Calculated properties

Compound & Space group & System & Functional & Remark & Result \\
\hline
FeGa2Si & No. 194 & -3.6% biaxial strain in the (0001) plane & HISS & - & cell volume per atom 12.3 A^3/atom \\
MgCr2Ge4O12 & No. 5 & - & r²SCAN+U and HSE06 & signs depend on the cell's orientation & piezoelectric modulus d34 5.6 pC/N; piezoelectric modulus d36 2.8 pC/N \\
V2Ru5Ge & No. 55 & - & r2SCAN meta-GGA & - & density of states at the Fermi level 0.52 per eV per atom \\
Heusler Ru2MnSn & - & - & r²SCAN + SOC & - & MAE density 3.38 MJ/m³; MCA energy 1.3 meV per magnetic atom \\
Bi3InSn2Se8 & C2/m & (100) surface, ending in Sn over 2 Se & r²SCAN+rVV10 & - & depth of empty surface states below the conduction band minimum 0.27 eV; mean in-plane tensile surface stress 0.4 N/m \\
Pb7Si2C3 & No. 156 & - & GGA-PBEsol & - & cell volume per atom 22.5 A^3/atom \\
Mg2Mn12P7 & No. 174 & - & r2SCAN meta-GGA & - & d ln μ/d ln V of the magnetic moment μ 1.28; hydrostatic bulk modulus 98.2 GPa \\
C16H4Cl4P4 & No. 2 & at 1.5 GPa & HSE06+D3(BJ) & - & calculated band gap Eg 0.00 eV \\
CoGa(BO3)2 & No. 148 & - & r²SCAN+U & - & distance between the nearest boron and oxygen atoms 1.37 Å; distance between the nearest cobalt and oxygen atoms 1.93 Å; distance between the nearest gallium and oxygen atoms 1.99 Å \\
C4H2Cl2N4O2 & No. 15 & self-trapped hole (STH) & r²SCAN+rVV10 & - & trapping energy 0.08 eV; trap level above the valence band edge 0.36 eV; structural distortion energy ΔE_dist 0.28 eV \\
HfCrFe & Imma & - & r2SCAN meta-GGA & - & ΔHf -0.04 eV per atom \\
Ac2TeSF2 & No. 164 & - & r2SCAN meta-GGA & - & ΔHf -3.32 eV per atom \\